DFT results

| crystal | symmetry | theory | result |
|---|---|---|---|
| AuSi3Sr | I4mm | r²SCAN | r.m.s. amplitude of thermal vibration of Sr along the c-axis at T = 298 K 0.093 angstrom; root-mean-square displacement of strontium perpendicular to the c axis at 298 K 0.093 angstrom; r.m.s. amplitude of thermal vibration of Au along the c-axis at T = 298 K 0.084 angstrom; root-mean-square displacement of gold perpendicular to the c axis at 298 K 0.082 angstrom; r.m.s. amplitude of thermal vibration of Si along the c-axis at T = 298 K 0.083 angstrom; root-mean-square displacement of silicon perpendicular to the c axis at 298 K 0.095 angstrom |
| OTeZr | P4/nmm | r2SCAN+rVV10 | r.m.s. amplitude of thermal vibration of Zr along the c-axis at T = 298 K 0.090 angstrom; root-mean-square displacement of zirconium perpendicular to the c axis at 298 K 0.065 angstrom; r.m.s. amplitude of thermal vibration of O along the c-axis at T = 298 K 0.091 angstrom; root-mean-square displacement of oxygen perpendicular to the c axis at 298 K 0.071 angstrom; r.m.s. amplitude of thermal vibration of Te along the c-axis at T = 298 K 0.088 angstrom; root-mean-square displacement of tellurium perpendicular to the c axis at 298 K 0.089 angstrom |